| Compound | Space group | Theory | Remark | Result |
|---|---|---|---|---|
| ordered WSe₁.₅S₀.₅ | Cm | PET-OMat-S+D3(BJ) (machine-learned potential) | - | unit cell volume (12 atoms) 232.6 Å³ |
| AgGaP2S6 | C2 | r²SCAN+rVV10 | - | cell volume V (20 atoms) 411.0 Å³ |
| cubic BAs | F-43m | DFT-r2SCAN | - | conventional cell volume (8 atoms) 109.5 Å³ |
| Ti5Al | Cmmm | r²SCAN+D3(BJ)-ATM | - | unit cell volume (Z = 2) 199.4 Å³ |
| Co2PtIrSi4 | Pm | PET-OMat-S (machine-learned potential) | - | unit cell volume (Z = 1) 106.3 Å³ |
| Sr₂Al₂O₅ | P3̄m1 | DFT-r2SCAN | - | volume of the unit cell 120.6 Å³; number of formula units Z 1 |
| Au₃Cd₂ | C2/m | DFT-PBEsol | - | conventional cell volume (10 atoms) 179.2 Å³ |
| Ga₄CN₂O | I4̄2m | mBEEF | - | unit-cell volume 188.1 Å³; number of atoms in the cell 16; volume per atom 11.76 Å³ |
| V₃W₂ | R3̄m | vdW-DF3-opt2 | - | unit cell volume (hexagonal axes) 212.2 Å³; number of atoms in the cell 15 |
| RuNi | R3̄m | DFT-PBEsol | - | cell volume V (hexagonal axes) 72.20 Å³; number of formula units Z 3 |
| TaNbMo₃ | Cm | rev-vdW-DF2 | - | conventional cell volume 164.2 Å³; number of atoms in the cell 10 |
| La2IrZn3 | Cm | DFT-r2SCAN | - | volume of the unit cell 257.8 Å³; number of atoms in the cell 12 |
| NbO₂(CNO) | P1 | r²SCAN+rVV10 | - | conventional cell volume 176.0 Å³; number of formula units Z 2 |
| BaSO4 | Pnma | DFT-r2SCAN | - | unit-cell volume 348.5 Å³; number of formula units Z 4 |
| ZrSnO4 | Cmmm | r²SCAN+rVV10 | - | cell volume V 149.4 Å³; number of formula units Z 2 |
| Ga₂SbI | P6̄m2 | DFT (LDA) | - | unit-cell volume (8 atoms) 249.9 Å³ |
| orthorhombic perovskite NdScO₃ | - | PBE0 | - | unit cell volume 258.4 Å³; number of atoms in the cell 20 |
| LaIr2 | Fd-3m | BLYP | - | unit-cell volume (24 atoms) 490.1 Å³ |
| Au₅Ga | P6₃/mcm | DFT-r2SCAN | - | unit cell volume (12 atoms) 207.4 Å³ |
| MoN | I4/mmm | DFT (LDA) | - | conventional cell volume (8 atoms) 88.78 Å³ |
| Rb₂CdPu₃O₁₂ | P1 | DFT-r2SCAN | - | unit-cell volume 331.6 Å³; number of formula units Z 1 |
| TaNb₃As₄P₄ | Cm | DFT-PBEsol | - | volume of the conventional unit cell 399.6 Å³; number of atoms in the cell 24 |
| K₅NaTe₃ | P6̄2m | DFT-PBE | - | unit cell volume (Z = 1) 405.7 Å³; volume per atom 45.08 Å³ |
| Ce7Ni3 | P63mc | DFT-PBEsol | it relaxed far from the starting structure | unit-cell volume 438.6 Å³; number of formula units Z 2; volume per atom 21.93 Å³ |